Task: estimate the r2SCAN result for Co2 La3 N3 Si2 [I4/mmm, #139] (remark: metallic, and in good metals electrons carry most of the heat).
Answer: bulk over shear modulus 1.86, longitudinal sound speed 6.25 km/s, transverse sound speed 3.50 km/s, mean sound speed 3.89 km/s, Debye temperature 462 K and minimum lattice thermal conductivity 1.2 W/(m K)

Q: What does r2SCAN with HSE06 band edges give for Bi3Fe on amorphous Al2O3 (remark: a learned potential made the glass; doubtful)?
A: The hole barrier is 4.026 eV.

Task: estimate the r2SCAN+rVV10 result for Pmn21 Ag3PSe4(010) on I-42d CuInSe2(101).
Answer: work of separation 0.324 J/m², shortest distance across 2.35 Å and interface dipole -0.156 eV

Q: What does HSE06 give for the (011) surface of BaAs2 [Pc] (ending in As over As, from the bulk band edges)?
A: The surface ionization energy is 3.75 eV.

Q: What does r2SCAN give for O5 Sr2 W1 [Pnma, #62]?
A: The hole mass (along b) is 2.5 m_e, the hole mass (along a) is 4.0 m_e and the hole mass (along c) is 12 m_e.

Task: estimate the r2SCAN+SOC result for Ga substituting for Sn in A15 Mo3Sn [Pm-3n] (1 in 8).
Answer: substitution energy -0.96 eV

Q: What does r2SCAN+rVV10 give for Sr2ZnSbN [P21/m] (at 300 K)?
A: The lattice thermal conductivity (a) is 2.9 W/(m K), the lattice thermal conductivity (b) is 4.2 W/(m K) and the lattice thermal conductivity (c) is 2.1 W/(m K).

Task: estimate the r2SCAN+rVV10 result for Pt1 S2 Se4 Ta2 [C2/m, #12].
Answer: states at the Fermi level per eV per atom of its element (Pt 5d) 0.13, states at the Fermi level per eV per atom of its element (Ta 5d) 0.33, states at the Fermi level per eV per atom of its element (Se 4p) 0.076 and states at the Fermi level per eV per atom of its element (S 3p) 0.058

Task: estimate the PET-OMat-S (machine-learned potential) result for Al2 S1 Te1 [R3m, #160] (on the lattice of Ga2TeS) (remark: without LO-TO splitting).
Answer: highest zone-center phonon frequency 310 cm-1

Task: estimate the r2SCAN result for Ge1 Mn2 Ni2 Si1 [Pmc21, #26].
Answer: magnetisation 0.98 T and spin polarisation at Fermi level -28 %

Task: estimate the r2SCAN result for NiRh4Pt4 [I4/mmm].
Answer: resistivity times mean free path along worst axis 6.43 ×10⁻¹⁶ Ω m² and spin polarisation of current 2 %

Q: What does r2SCAN give for Ba3 P6 Sn4 [P21/m, #11]?
A: The r2SCAN gap without the coupling is 0.92 eV.

Task: estimate the HSE06 result for B1 Ba1 F2 Ga1 O3 [P63/m, #176].
Answer: calculated band gap 7.17 eV

Q: What does PET-OMat-S (machine-learned potential) give for N6 Zn1 [C2, #5]?
A: The lowest optical phonon at the zone centre (negative if imaginary) is 60.39 cm⁻¹.

Task: estimate the r2SCAN result for Al2 Ga2 Sn1 [I4/mmm, #139].
Answer: mean Bader charge (Ga) -1.27 e, mean Bader charge (Al) 1.13 e and mean Bader charge (Sn) 0.27 e

Task: estimate the PET-OMat-S (machine-learned potential) result for Al1 N2 Zr1 [I41/amd, #141].
Answer: bulk modulus 238 GPa